First-principles data

scattering in proportion to the density of states in r²SCAN with spin-orbit coupling gives Y2CF2 in R-3m (temperature: 600, doping: 20) a thermoelectric power for 10²⁰ electrons/cm³ at 600 K assuming a relaxation time inversely proportional to the density of states of -205 μV/K and a Seebeck coefficient α at 600 K for 10²⁰ cm⁻³ hole doping with relaxation time τ ∝ 1/DOS of 407 μV/K.